Simulation summary

| Compound | Space group | System | Functional | Remark | Result |
|---|---|---|---|---|---|
| alpha-Zn₂V₂O₇ | - | chlorine-on-oxygen substitution, Wyckoff position 8f (0.22, 0.42, 0.11) | r2SCAN with HSE06 band edges | - | zero phonon line (hole capture at charge 0) 2.35 eV; relaxation energy (hole capture at charge 0) 0.60 eV; mean phonon energy (hole capture at charge 0) 93 meV; classical barrier to nonradiative capture (hole capture at charge 0) 1.28 eV; emission peak if radiative (hole capture at charge 0) 1.75 eV; emission width at 300 K (hole capture at charge 0) 0.57 eV |
| Ag₂Ti₄O₉ | C2/m | titanium vacancy, 4i position, fractional coordinates 0.3, 0, 0.61 | r2SCAN with HSE06 band edges | - | zero phonon line (electron capture at charge -3) 1.75 eV; relaxation energy (electron capture at charge -3) 0.64 eV; mean phonon energy (electron capture at charge -3) 67 meV; lower bound on the Huang Rhys factor (electron capture at charge -3) 9.5; classical barrier to nonradiative capture (electron capture at charge -3) 0.49 eV; emission peak if radiative (electron capture at charge -3) 1.11 eV |
| Tm₃B₅O₁₂ | Pmna | interstitial thulium | r2SCAN with HSE06 band edges | - | zero phonon line (hole capture at charge +2) 4.75 eV; relaxation energy (hole capture at charge +2) 1.09 eV; mean phonon energy (hole capture at charge +2) 76 meV; lower bound on the Huang Rhys factor (hole capture at charge +2) 14.3; classical barrier to nonradiative capture (hole capture at charge +2) 3.09 eV; emission peak if radiative (hole capture at charge +2) 3.66 eV |
| Lu₂Mo₃O₁₂ | Pbcn | molybdenum-on-lutetium antisite defect | r2SCAN with HSE06 band edges | - | zero phonon line (electron capture at charge +2) 3.06 eV; relaxation energy (electron capture at charge +2) 0.68 eV; mean phonon energy (electron capture at charge +2) 98 meV; lower bound on the Huang Rhys factor (electron capture at charge +2) 6.9; classical barrier to nonradiative capture (electron capture at charge +2) 2.08 eV; emission peak if radiative (electron capture at charge +2) 2.38 eV |
| SrTeO₄ | Pbcn | oxygen vacancy, 8d site (0.21, 0.33, 0.13) | r2SCAN with HSE06 band edges | further charges may be stable | zero phonon line (electron capture at charge +1) 2.62 eV; relaxation energy (electron capture at charge +1) 1.37 eV; mean phonon energy (electron capture at charge +1) 55 meV; lower bound on the Huang Rhys factor (electron capture at charge +1) 24.8; classical barrier to nonradiative capture (electron capture at charge +1) 0.29 eV; emission peak if radiative (electron capture at charge +1) 1.25 eV |
| inverse spinel Zn₂SnO₄ | P4₁22 | interstitial oxygen | r2SCAN with HSE06 band edges | further charges may be stable | zero phonon line (electron capture at charge +1) 2.17 eV; relaxation energy (electron capture at charge +1) 0.64 eV; mean phonon energy (electron capture at charge +1) 76 meV; lower bound on the Huang Rhys factor (electron capture at charge +1) 8.4; classical barrier to nonradiative capture (electron capture at charge +1) 0.92 eV; emission peak if radiative (electron capture at charge +1) 1.53 eV |
| thortveitite-type Sc₂Ge₂O₇ | - | iron-on-scandium substitution | r2SCAN with HSE06 band edges | further charges may be stable; The perfect crystal gains by a distortion that a defect or a carrier set off in another calculation, so it is probably unstable at 0 K, and these numbers are for the undistorted form | zero phonon line (hole capture at charge -1) 3.97 eV; relaxation energy (hole capture at charge -1) 1.02 eV; mean phonon energy (hole capture at charge -1) 70 meV; lower bound on the Huang Rhys factor (hole capture at charge -1) 14.5; classical barrier to nonradiative capture (hole capture at charge -1) 2.14 eV; emission peak if radiative (hole capture at charge -1) 2.95 eV |
| cubic perovskite BaZrO₃ | - | aluminum-on-zirconium substitution | r2SCAN with HSE06 band edges | - | zero phonon line (electron capture at charge 0) 3.78 eV; relaxation energy (electron capture at charge 0) 1.18 eV; mean phonon energy (electron capture at charge 0) 51 meV; lower bound on the Huang Rhys factor (electron capture at charge 0) 23.2; classical barrier to nonradiative capture (electron capture at charge 0) 1.43 eV; emission peak if radiative (electron capture at charge 0) 2.60 eV |
| SrLaMgTaO₆ | Pc | calcium-on-lanthanum substitution | r2SCAN with HSE06 band edges | - | zero phonon line (electron capture at charge 0) 4.83 eV; relaxation energy (electron capture at charge 0) 1.41 eV; mean phonon energy (electron capture at charge 0) 51 meV; lower bound on the Huang Rhys factor (electron capture at charge 0) 27.6; classical barrier to nonradiative capture (electron capture at charge 0) 2.07 eV; emission peak if radiative (electron capture at charge 0) 3.42 eV |
| gamma-Bi₂WO₆ | - | tin-on-bismuth substitution, Wyckoff site 4a, x = 0.02, y = 0.08, z = 0 | r2SCAN with HSE06 band edges | - | zero phonon line (hole capture at charge -1) 2.21 eV; relaxation energy (hole capture at charge -1) 1.02 eV; mean phonon energy (hole capture at charge -1) 48 meV; lower bound on the Huang Rhys factor (hole capture at charge -1) 21.4; classical barrier to nonradiative capture (hole capture at charge -1) 0.35 eV; emission peak if radiative (hole capture at charge -1) 1.19 eV |
| Mg₃MoN₄ | Pmn2₁ | carbon-on-nitrogen substitution, Wyckoff site 4b, x = 0.23, y = 0.68, z = 0.6 | r2SCAN with HSE06 band edges | - | zero phonon line (electron capture at charge 0) 2.53 eV; relaxation energy (electron capture at charge 0) 0.51 eV; mean phonon energy (electron capture at charge 0) 72 meV; lower bound on the Huang Rhys factor (electron capture at charge 0) 7.0; classical barrier to nonradiative capture (electron capture at charge 0) 2.02 eV; emission peak if radiative (electron capture at charge 0) 2.02 eV |
| Cs₂RbInP₂ | Ibam | indium-on-rubidium antisite defect | r2SCAN+rVV10 with HSE06 band edges | - | zero phonon line (electron capture at charge +1) 1.11 eV; relaxation energy (electron capture at charge +1) 0.33 eV; mean phonon energy (electron capture at charge +1) 22 meV; lower bound on the Huang Rhys factor (electron capture at charge +1) 15.3; classical barrier to nonradiative capture (electron capture at charge +1) 0.45 eV; emission peak if radiative (electron capture at charge +1) 0.78 eV |
| Li₃NbO₄ | P2/c | interstitial oxygen | r2SCAN with HSE06 band edges | - | zero phonon line (hole capture at charge -2) 3.19 eV; relaxation energy (hole capture at charge -2) 1.71 eV; mean phonon energy (hole capture at charge -2) 48 meV; lower bound on the Huang Rhys factor (hole capture at charge -2) 35.5; classical barrier to nonradiative capture (hole capture at charge -2) 0.32 eV; emission peak if radiative (hole capture at charge -2) 1.48 eV |
| 2H-AgCoO₂ | P6₃/mmc | nickel-on-cobalt substitution | r2SCAN with HSE06 band edges | - | zero phonon line (electron capture at charge +1) 1.43 eV; relaxation energy (electron capture at charge +1) 0.23 eV; mean phonon energy (electron capture at charge +1) 65 meV; lower bound on the Huang Rhys factor (electron capture at charge +1) 3.5; classical barrier to nonradiative capture (electron capture at charge +1) 1.60 eV; emission peak if radiative (electron capture at charge +1) 1.20 eV |
| beta-Si₃N₄ | - | sodium-on-silicon substitution | DD-RSH-CAM | - | zero phonon line (electron capture at charge -2) 3.84 eV; relaxation energy (electron capture at charge -2) 1.49 eV; emission peak if radiative (electron capture at charge -2) 2.36 eV; emission width at 300 K (electron capture at charge -2) 0.85 eV |
| La₃YO₆ | R3̄ | yttrium-on-lanthanum antisite defect | r2SCAN with HSE06 band edges | - | zero phonon line (electron capture at charge +1) 4.73 eV; relaxation energy (electron capture at charge +1) 1.17 eV; mean phonon energy (electron capture at charge +1) 49 meV; lower bound on the Huang Rhys factor (electron capture at charge +1) 23.9; classical barrier to nonradiative capture (electron capture at charge +1) 2.70 eV; emission peak if radiative (electron capture at charge +1) 3.56 eV |
| InAlTe₃ | Cc | tellurium vacancy, Wyckoff site 4a, x = 0.39, y = 0.43, z = 0.65 | r2SCAN+rVV10 with HSE06 band edges | further charges may be stable | zero phonon line (hole capture at charge -1) 1.39 eV; relaxation energy (hole capture at charge -1) 0.38 eV; mean phonon energy (hole capture at charge -1) 15 meV; lower bound on the Huang Rhys factor (hole capture at charge -1) 25.8; classical barrier to nonradiative capture (hole capture at charge -1) 0.67 eV; emission peak if radiative (hole capture at charge -1) 1.01 eV |
| C₁₆H₁₃ClO₂S | P1̄ | chlorine vacancy | r2SCAN+rVV10 with HSE06 band edges | further charges may be stable | zero phonon line (hole capture at charge -1) 3.17 eV; relaxation energy (hole capture at charge -1) 0.62 eV; mean phonon energy (hole capture at charge -1) 99 meV; emission peak if radiative (hole capture at charge -1) 2.55 eV; emission width at 300 K (hole capture at charge -1) 0.60 eV |
| orthorhombic Ba₂SiO₄ | - | aluminum-on-silicon substitution | r2SCAN with HSE06 band edges | further charges may be stable | zero phonon line (electron capture at charge 0) 5.31 eV; relaxation energy (electron capture at charge 0) 0.90 eV; mean phonon energy (electron capture at charge 0) 45 meV; lower bound on the Huang Rhys factor (electron capture at charge 0) 19.9; classical barrier to nonradiative capture (electron capture at charge 0) 5.41 eV; emission peak if radiative (electron capture at charge 0) 4.41 eV |
| Sr₂Bi₂O₂S₃ | C2/m | nitrogen-on-oxygen substitution | r2SCAN with HSE06 band edges | - | zero phonon line (electron capture at charge 0) 1.51 eV; relaxation energy (electron capture at charge 0) 0.65 eV; mean phonon energy (electron capture at charge 0) 28 meV; lower bound on the Huang Rhys factor (electron capture at charge 0) 23.3; classical barrier to nonradiative capture (electron capture at charge 0) 0.29 eV; emission peak if radiative (electron capture at charge 0) 0.87 eV |
| ordered Mg₀.₅Cd₀.₅Se | R3m | interstitial selenium | r2SCAN+rVV10 with HSE06 band edges | - | zero phonon line (electron capture at charge +1) 2.12 eV; relaxation energy (electron capture at charge +1) 0.27 eV; mean phonon energy (electron capture at charge +1) 29 meV; lower bound on the Huang Rhys factor (electron capture at charge +1) 9.1; classical barrier to nonradiative capture (electron capture at charge +1) 3.21 eV; emission peak if radiative (electron capture at charge +1) 1.85 eV |
| calcite-type InBO₃ | - | boron vacancy | r2SCAN with HSE06 band edges | further charges may be stable | zero phonon line (hole capture at charge -1) 2.56 eV; relaxation energy (hole capture at charge -1) 1.47 eV; emission peak if radiative (hole capture at charge -1) 1.09 eV; emission width at 300 K (hole capture at charge -1) 0.70 eV |
| Ca₃B₂N₄ | Pnnm | calcium vacancy, Wyckoff site 2a, x = 0, y = 0, z = 0 | r2SCAN with HSE06 band edges | further charges may be stable | zero phonon line (electron capture at charge -1) 2.85 eV; relaxation energy (electron capture at charge -1) 0.69 eV; mean phonon energy (electron capture at charge -1) 72 meV; lower bound on the Huang Rhys factor (electron capture at charge -1) 9.6; classical barrier to nonradiative capture (electron capture at charge -1) 1.67 eV; emission peak if radiative (electron capture at charge -1) 2.15 eV |
| ordered Mg₀.₇₅Cd₀.₂₅Te | P4̄m2 | tellurium vacancy, 2g site at (0, 0.5, 0.63) | r2SCAN+rVV10 with HSE06 band edges | - | zero phonon line (hole capture at charge +1) 1.52 eV; mean phonon energy (hole capture at charge +1) 12 meV; classical barrier to nonradiative capture (hole capture at charge +1) 0.13 eV |
| mullite-type Bi₂Al₄O₉ | - | interstitial aluminum | r2SCAN with HSE06 band edges | further charges may be stable | zero phonon line (hole capture at charge +2) 2.74 eV; relaxation energy (hole capture at charge +2) 1.22 eV; emission peak if radiative (hole capture at charge +2) 1.52 eV; emission width at 300 K (hole capture at charge +2) 0.67 eV |
| ordered ZnTe₀.₂₅Se₀.₇₅ | R3m | selenium-on-zinc antisite defect, Wyckoff site 3a, x = 0, y = 0, z = 0.49 | r2SCAN+rVV10 with HSE06 band edges | further charges may be stable | zero phonon line (hole capture at charge -1) 0.90 eV; relaxation energy (hole capture at charge -1) 0.82 eV; mean phonon energy (hole capture at charge -1) 13 meV; lower bound on the Huang Rhys factor (hole capture at charge -1) 65.1; classical barrier to nonradiative capture (hole capture at charge -1) 0.00 eV |
| forsterite (Mg₂SiO₄) | Pnma | manganese-on-magnesium substitution, 4c lattice site at (0.22, 0.25, 0.49) in reduced coordinates | r2SCAN with HSE06 band edges | - | zero phonon line (electron capture at charge +1) 4.08 eV; relaxation energy (electron capture at charge +1) 1.54 eV; mean phonon energy (electron capture at charge +1) 81 meV; lower bound on the Huang Rhys factor (electron capture at charge +1) 19.0; classical barrier to nonradiative capture (electron capture at charge +1) 1.05 eV; emission peak if radiative (electron capture at charge +1) 2.54 eV |
| rutile (TiO₂) | - | platinum-on-titanium substitution | HSE | - | zero phonon line (electron capture at charge +1) 2.80 eV; relaxation energy (electron capture at charge +1) 0.73 eV; mean phonon energy (electron capture at charge +1) 85 meV; lower bound on the Huang Rhys factor (electron capture at charge +1) 8.6; classical barrier to nonradiative capture (electron capture at charge +1) 1.45 eV; emission peak if radiative (electron capture at charge +1) 2.06 eV |